[r2SCAN+rVV10] Cs6H2BrF3 [C2/m]: volume of the unit cell (24 atoms) = 753.8 Å³, volume per atom = 31.41 Å³
[PET-OMat-S (machine-learned potential)] ZrBaS3 [P3m1]: unit-cell volume (Z = 1) = 129.3 Å³, volume per atom = 25.85 Å³
[DFT-r2SCAN] CaYCuO3 [P21/m]: cell volume = 171.6 Å³, number of atoms in the cell = 12, volume per atom = 14.30 Å³
[r2SCAN+U] MnAg2F6 [C2/m]: unit cell volume (18 atoms) = 242.8 Å³, volume per atom = 13.49 Å³
[DFT-HSE06] Al5Cu2NiCo2 [Cm]: conventional cell volume = 262.6 Å³, number of formula units Z = 2
[r2SCAN+rVV10] Sn2BaAsN [Pna2_1]: unit cell volume = 547.4 Å³, number of formula units Z = 4, volume per atom = 27.37 Å³
[DFT-PBEsol] Mn2Cr4CAs [P-3m1]: unit cell volume (Z = 1) = 88.21 Å³
[DFT-PBEsol] GaYSc3N5 [Imm2]: cell volume (Z = 2) = 230.5 Å³
[r2SCAN+rVV10] Y2Te5O13 [P-1]: cell volume = 603.2 Å³, number of formula units Z = 2
[DFT-PBEsol] PbSn3S4 [Pm-3m]: unit cell volume (8 atoms) = 193.4 Å³, volume per atom = 24.17 Å³
[r2SCAN+rVV10] GeF2 [P2_12_12_1]: unit cell volume (12 atoms) = 183.0 Å³
[r2SCAN+rVV10] InTeS [P2_1/c]: unit cell volume = 331.3 Å³, number of formula units Z = 4
[r2SCAN+rVV10] Mg2ZrN2 [P-3m1]: volume of the unit cell (5 atoms) = 68.00 Å³
[DFT (LDA)] Cd2MgS3 [P-3m1]: unit cell volume = 111.2 Å³, number of atoms in the cell = 6, volume per atom = 18.53 Å³
[DFT-r2SCAN] ZnLa2O2 [I4/mmm]: unit cell volume (10 atoms) = 219.1 Å³
[DFT-r2SCAN] MnHgTe3O12 [P2]: unit cell volume = 231.5 Å³, number of formula units Z = 1, volume per atom = 13.62 Å³
[DFT-r2SCAN] AuBa2P [Cmcm]: conventional cell volume = 492.6 Å³, number of formula units Z = 4, volume per atom = 30.79 Å³
[GFN1-xTB (tight binding)] AlGaP2 [Pmm2]: cell volume = 87.71 Å³, number of formula units Z = 1, volume per atom = 21.93 Å³
[PET-MAD-S 1.6 (machine-learned potential)] PbRhSc3Y3Si [P-6]: unit cell volume = 215.2 Å³, number of formula units Z = 1
[r2SCAN+D3(BJ)-ATM] Sc6SiSe5 [C2/m]: unit cell volume (24 atoms) = 485.2 Å³, volume per atom = 20.22 Å³
[r2SCAN+rVV10] Zr3IrNi2Zn3 [P-62m]: cell volume = 141.4 Å³, number of atoms in the cell = 9
[DFT-PBEsol] Al2La3Mg [P4/mmm]: volume of the unit cell = 165.0 Å³, number of formula units Z = 1
[DFT (LDA)] Ga5AlP4As2 [Cm]: volume of the conventional unit cell = 497.3 Å³, number of atoms in the cell = 24, volume per atom = 20.72 Å³
[AM05] KNa4Cl5 [R-3m]: unit cell volume (hexagonal axes) = 737.3 Å³, number of atoms in the cell = 30, volume per atom = 24.58 Å³
[GFN1-xTB (tight binding)] AlGaIn4N6 [P3m1]: unit cell volume (Z = 1) = 188.0 Å³, volume per atom = 15.67 Å³
[DFT-r2SCAN] YBi7Ti6O24 [P1]: unit cell volume (38 atoms) = 486.8 Å³
[DFT-PBE] IrPt2PdSi4 [Pm]: unit cell volume (Z = 1) = 120.3 Å³
[MACE-MPA-0 (machine-learned potential)] La2MgBaO5 [Immm]: unit cell volume (18 atoms) = 285.0 Å³
[PW91] VCoS4 [Cmmm]: conventional cell volume (Z = 2) = 197.4 Å³
[SevenNet-l3i5 (machine-learned potential)] Li4Zn2PbSn [R-3m]: unit cell volume (hexagonal axes, Z = 3) = 419.1 Å³, volume per atom = 17.46 Å³
[DFT-HSE06] LaZrBiO6 [P312]: unit cell volume (Z = 1) = 136.1 Å³, volume per atom = 15.12 Å³
[r2SCAN+rVV10] BiSbO3(SeO4) [P-3]: unit-cell volume (Z = 2) = 301.4 Å³